Computed values

Formula	Functional	Remark	Result
BaMoO4(001) (I4_1/a) with an AgLaOS(001) (P4/nmm) overlayer	r2SCAN+rVV10 with HSE06 band edges	-	valence band offset Ev(AgLaOS) − Ev(BaMoO4) 3.69 eV; conduction band offset Ec(AgLaOS) − Ec(BaMoO4) 0.56 eV
BaTiO3(100) (P4mm) with a Si3Ge(110) (P-4m2) [diamond structure (100)] overlayer	r2SCAN+rVV10 with HSE06 band edges	-	valence band offset Ev(Si3Ge) − Ev(BaTiO3) 2.67 eV; conduction band offset Ec(Si3Ge) − Ec(BaTiO3) 0.214 eV
P-4m2 Si3Ge(210) [diamond structure (310)] on I4mm Pb2ZrTiO6(100) [perovskite (110)]	r2SCAN+rVV10 with HSE06 band edges	-	valence band offset Ev(Si3Ge) − Ev(Pb2ZrTiO6) 3.16 eV
ZnTe(110) (F-43m) with a LiI(110) (Fm-3m) overlayer, lattice match 2	r2SCAN+rVV10 with HSE06 band edges	-	valence band offset Ev(LiI) − Ev(ZnTe) -1.40 eV; conduction band offset Ec(LiI) − Ec(ZnTe) 1.53 eV
Pnma Bi2S3(100) on Fd-3m Si(110)	r2SCAN+rVV10 with HSE06 band edges	-	valence band offset Ev(Bi2S3) − Ev(Si) -1.47 eV; conduction band offset Ec(Bi2S3) − Ec(Si) -0.960 eV
Pnma SrHfO3(001) on Fm-3m KBr(110)	r2SCAN+rVV10 with HSE06 band edges	-	valence band offset Ev(SrHfO3) − Ev(KBr) 0.245 eV; conduction band offset Ec(SrHfO3) − Ec(KBr) 0.471 eV
P-4m2 AlInAs2(100) [zincblende (110)] on P63/mmc InGaO3(11-20)	r2SCAN+rVV10 with HSE06 band edges	-	valence band offset Ev(AlInAs2) − Ev(InGaO3) 2.92 eV; conduction band offset Ec(AlInAs2) − Ec(InGaO3) 1.02 eV
Se(10-10) (P3_121) with a BaMg2As2(10-11) (P-3m1) overlayer, lattice match 2	r2SCAN+rVV10 with HSE06 band edges	-	valence band offset Ev(BaMg2As2) − Ev(Se) 0.608 eV; conduction band offset Ec(BaMg2As2) − Ec(Se) 0.606 eV
AuI(001) (P4_2/ncm) with an AlSb(110) (F-43m) overlayer, lattice match 2	r2SCAN+rVV10 with HSE06 band edges	-	valence band offset Ev(AlSb) − Ev(AuI) 0.228 eV; conduction band offset Ec(AlSb) − Ec(AuI) -0.319 eV
F-43m CdSe(110) on P-4m2 CdZnTe2(112) [zincblende (110)]	r2SCAN+rVV10	not checked against measurements	valence band offset Ev(CdSe) − Ev(CdZnTe2) -0.82 eV; conduction band offset Ec(CdSe) − Ec(CdZnTe2) -1.02 eV
K2PdCl4(001) (P4/mmm) with a NaBr(110) (Fm-3m) overlayer, lattice match 2	r2SCAN+rVV10 with HSE06 band edges	-	valence band offset Ev(NaBr) − Ev(K2PdCl4) 0.0295 eV; conduction band offset Ec(NaBr) − Ec(K2PdCl4) 2.32 eV
Pca21 HfO2(100) on R-3m Ge4As2Te7(0001)	r2SCAN+rVV10 with HSE06 band edges	-	valence band offset Ev(HfO2) − Ev(Ge4As2Te7) -3.38 eV
CaTe(100) (Fm-3m) with a CaS(100) (Fm-3m) overlayer	r2SCAN+rVV10 with HSE06 band edges	-	valence band offset Ev(CaS) − Ev(CaTe) -0.989 eV; conduction band offset Ec(CaS) − Ec(CaTe) 0.382 eV
P-4m2 InGaSb2(100) [zincblende (110)] on Pn-3m SiC2N4(100)	r2SCAN+rVV10 with HSE06 band edges	-	valence band offset Ev(InGaSb2) − Ev(SiC2N4) 2.16 eV; conduction band offset Ec(InGaSb2) − Ec(SiC2N4) -3.29 eV
SrHCl(101) (P4/nmm) with a GaP(110) (F-43m) overlayer, lattice match 2	r2SCAN+rVV10 with HSE06 band edges	-	valence band offset Ev(GaP) − Ev(SrHCl) 1.98 eV; conduction band offset Ec(GaP) − Ec(SrHCl) -0.845 eV
Ag4SiO4(111) (P4_2/n) with a HfO2(110) (Fm-3m) overlayer	r2SCAN+rVV10 with HSE06 band edges	-	valence band offset Ev(HfO2) − Ev(Ag4SiO4) -1.69 eV; conduction band offset Ec(HfO2) − Ec(Ag4SiO4) 1.95 eV
F-43m BeTe(100) on Fm-3m NaCl(100)	r2SCAN+rVV10 with HSE06 band edges	-	valence band offset Ev(BeTe) − Ev(NaCl) 4.82 eV; conduction band offset Ec(BeTe) − Ec(NaCl) 0.518 eV
I-42d MgGeAs2(110) on P-4m2 AlInP2(112) [zincblende (110)], fit 2	r2SCAN+rVV10 with HSE06 band edges	not checked against measurements	valence band offset Ev(MgGeAs2) − Ev(AlInP2) 0.36 eV; conduction band offset Ec(MgGeAs2) − Ec(AlInP2) -0.32 eV
Ba2ZrS4(001) (I4/mmm) with a MgS(100) (Fm-3m) overlayer	r2SCAN+rVV10 with HSE06 band edges	-	valence band offset Ev(MgS) − Ev(Ba2ZrS4) -0.229 eV; conduction band offset Ec(MgS) − Ec(Ba2ZrS4) 2.24 eV
CsBr(110) (Pm-3m) with a GaSb(110) (F-43m) overlayer	r2SCAN+rVV10 with HSE06 band edges	-	valence band offset Ev(GaSb) − Ev(CsBr) 1.86 eV; conduction band offset Ec(GaSb) − Ec(CsBr) -3.10 eV
LaYO3(110) (Pnma) with a ScAl3N4(010) (Cm) [wurtzite (11-20)] overlayer	r2SCAN+rVV10 with HSE06 band edges	-	valence band offset Ev(ScAl3N4) − Ev(LaYO3) 0.71 eV; conduction band offset Ec(ScAl3N4) − Ec(LaYO3) -0.61 eV
V2MoO8(010) (Cmm2) with a LaOF(101) (P4/nmm) overlayer	r2SCAN+rVV10 with HSE06 band edges	-	valence band offset Ev(LaOF) − Ev(V2MoO8) 0.233 eV; conduction band offset Ec(LaOF) − Ec(V2MoO8) 4.68 eV
PbS(100) (Fm-3m) with an InGaO3(11-20) (P6_3/mmc) overlayer	r2SCAN+rVV10 with HSE06 band edges	-	valence band offset Ev(InGaO3) − Ev(PbS) -2.43 eV
ZnGa2S4(100) (I-4) with a SnO(001) (P4/nmm) overlayer	r2SCAN+rVV10 with HSE06 band edges	-	valence band offset Ev(SnO) − Ev(ZnGa2S4) 3.21 eV; conduction band offset Ec(SnO) − Ec(ZnGa2S4) -0.117 eV